DFT results

r²SCAN gives a neutral Mg-site vacancy in Mg2CdZnS4 (I-42m) (Mg-rich chemical potentials) a change in total magnetization of 0.0 μB.
r²SCAN predicts that a neutral Hf vacancy in HfZr3O8 (P1) (Hf-rich) has a change in total magnetization of 0.0 μB.
r2SCAN+U gives a neutral Ba-site vacancy in BaVO3 (P1) (under Ba-rich growth conditions, 1a site at x = 0.33, y = 0.33, z = 0.79) a change in total magnetization of 0.0 μB.
r²SCAN gives a neutral W vacancy in WO3 (Pbcn) (W-rich) a change in total magnetization of 0.0 μB.
r²SCAN predicts that a neutral Mo vacancy in ZrMo2O8 (Pmn21) (site 2a at 0 0.55 0.68, Mo-rich) has a change in total magnetization of 0.0 μB.
r2SCAN+rVV10 predicts that a neutral Te-site vacancy in thallium bismuth telluride (R-3m) (Te-rich chemical potentials) has a change in total magnetization of 0.0 μB.
r²SCAN gives a neutral Si-site vacancy in monticellite (calcium magnesium orthosilicate) (Pnma) (Si-rich chemical potentials) a change in total magnetization of 0.0 μB.
r2SCAN+rVV10 predicts that a neutral Ti-site vacancy in titanium triselenide (P2_1/m) (Ti-rich chemical potentials) (remark: ends as Se on Ti's site beside a vacancy of Se) has a change in total magnetization of 0.0 μB.
r2SCAN+U gives a neutral vanadium-site vacancy in TaVO4 (I4_1md) (V-rich chemical potentials) a change in total magnetization of -5 μB.
r2SCAN+rVV10 gives a neutral Se-site vacancy in Sb2TeSe2 (R3m) (under Se-rich growth conditions, 3a site at x = 0, y = 0, z = 0.6) a change in total magnetization of 0.0 μB.
r2SCAN+rVV10 predicts that a neutral Mg-site vacancy in MgCd3Te4 (I-42m) (Mg-rich chemical potentials) has a change in total magnetization of 0.0 μB.
r2SCAN+rVV10 predicts that a neutral Sn-site vacancy in CdI2-type tin diselenide (Sn-rich chemical potentials) (remark: ends as Se on Sn's site beside a vacancy of Se) has a change in total magnetization of 0.0 μB.
r²SCAN gives a neutral Mg vacancy in Mg3Nb2O8 (Cmce) (site 8e at 0.25 0.13 0.25, Mg-rich) a change in total magnetization of 0.0 μB.
r2SCAN+U predicts that a neutral Fe-site vacancy in CaFe3Ti4O12 (Im-3) (Fe-rich chemical potentials) has a change in total magnetization of -2 μB.